r²SCAN+rVV10, from the Fermi surface run on BiIn2 (P6_3/mmc, #194) finished: mean plasma frequency = 6.41 eV
r²SCAN, from the Fermi surface run on AlZn3Ti4 (Pmmm, #47) finished: mean plasma frequency = 4.07 eV
r²SCAN+rVV10, from the Fermi surface run on ZnTe (Cmcm) finished: mean plasma frequency = 3.86 eV
r²SCAN, from the Fermi surface run on RhRe (Pnma, #62) finished: mean plasma frequency = 5.19 eV